According to DFT-r2SCAN, TlRa2NbO6 (Fm-3m) (temperature: 300, carriers: electrons, doping: 19) has a mobility of electrons at 300 K by AMSET along the second-best axis of 104 cm²/(V s), a share of polar phonons in the pure crystal's scattering of electrons at 300 K of 90 %, a mobility with 10¹⁹ electrons per cm³ at 300 K by AMSET of 168 cm²/(V s), a conductivity with 10¹⁹ electrons per cm³ at 300 K by AMSET of 269 S/cm, an electrons' deformation potential of 9.4 eV and an electronic permittivity, as AMSET was given it of 5.2.